Formula	Symmetry	Method	Result
Pd8BiP2	C2/m	r2SCAN	closest Pd–P contact distance 2.34 angstrom; closest Pd–Bi contact distance 2.77 angstrom
Ba2CuRuO6	I4/mmm	r2SCAN	closest Ru–O contact distance 1.91 angstrom; closest Cu–O contact distance 1.97 angstrom; closest Ba–O contact distance 2.77 angstrom
RuGa2	Fddd	r2SCAN	closest Ru–Ga contact distance 2.56 angstrom
Fe3Co	R-3m	r2SCAN	closest Fe–Co contact distance 2.46 angstrom; minimum Fe–Fe interatomic distance 2.46 angstrom
CaW2O(PO4)2	Pnma	r²SCAN+U	closest P–O contact distance 1.50 angstrom; closest W–O contact distance 2.04 angstrom; closest Ca–O contact distance 2.37 angstrom
Mn2Co2NiPtGa2	P-4m2	r2SCAN	closest Co–Ga contact distance 2.50 angstrom; closest Mn–Co contact distance 2.50 angstrom; closest Mn–Ni contact distance 2.50 angstrom; closest Pt–Ga contact distance 2.58 angstrom
AgGaSn	Imm2	r2SCAN	closest Ga–Sn contact distance 2.75 angstrom; minimum Ag–Ag interatomic distance 2.79 angstrom; closest Ag–Ga contact distance 2.79 angstrom
Cu2HfAl	P63/mmc	r2SCAN	closest Cu–Al contact distance 2.51 angstrom; closest Cu–Hf contact distance 2.69 angstrom
K4Ta2O7	C2/m	r2SCAN	closest Ta–O contact distance 1.82 angstrom; closest K–O contact distance 2.57 angstrom
Ca2NiAsN	P4/mmm	r2SCAN	closest Ni–N contact distance 1.74 angstrom; closest Ca–N contact distance 2.55 angstrom; closest Ca–As contact distance 3.09 angstrom
SrPdO3	C2221	r2SCAN	closest Pd–O contact distance 1.97 angstrom; closest Sr–O contact distance 2.40 angstrom
Pd3CuZn2	P4/mmm	r2SCAN	closest Pd–Zn contact distance 2.59 angstrom; closest Pd–Cu contact distance 2.60 angstrom
CeSiBO5	P31	r²SCAN+U	closest B–O contact distance 1.44 angstrom; closest Si–O contact distance 1.60 angstrom; closest Ce–O contact distance 2.39 angstrom
CsRb3Cd2Pb2	Pm	r2SCAN	closest Cd–Pb contact distance 2.85 angstrom; closest Rb–Pb contact distance 3.90 angstrom; closest Cs–Rb contact distance 3.97 angstrom; minimum Rb–Rb interatomic distance 3.99 angstrom
Cs2SrV3F12	C2/m	r²SCAN+U	closest V–F contact distance 1.91 angstrom; closest Sr–F contact distance 2.37 angstrom; closest Cs–F contact distance 3.04 angstrom
Li8Ti4O11	P1	r²SCAN+U	closest Ti–O contact distance 1.91 angstrom; closest Li–O contact distance 1.95 angstrom
Rb2MnBr6	Fm-3m	r²SCAN+U+rVV10	closest Mn–Br contact distance 2.48 angstrom; closest Rb–Br contact distance 3.64 angstrom
TlMnSnBr6	P312	r²SCAN+U+rVV10	closest Mn–Br contact distance 2.69 angstrom; closest Sn–Br contact distance 2.78 angstrom; closest Tl–Br contact distance 3.24 angstrom
Ti8MoGa2	Immm	r2SCAN	closest Ti–Mo contact distance 2.45 angstrom; closest Ti–Ga contact distance 2.78 angstrom; minimum Ti–Ti interatomic distance 2.79 angstrom
Hf4AuC2Bi	P-6m2	r2SCAN	closest Hf–C contact distance 2.28 angstrom; closest Hf–Au contact distance 2.93 angstrom; closest Hf–Bi contact distance 3.09 angstrom
Ru9Al3B8	P-62m	r2SCAN	minimum B–B interatomic distance 1.77 angstrom; closest Ru–B contact distance 2.19 angstrom; closest Al–B contact distance 2.41 angstrom
RuZn3	Pm-3m	r2SCAN	closest Ru–Zn contact distance 2.66 angstrom
Eu3Rh	Pnma	r2SCAN	closest Eu–Rh contact distance 2.86 angstrom
Cu2Ga2Te3Se	C2	r²SCAN+rVV10	closest Cu–Se contact distance 2.41 angstrom; closest Ga–Se contact distance 2.46 angstrom; closest Cu–Te contact distance 2.55 angstrom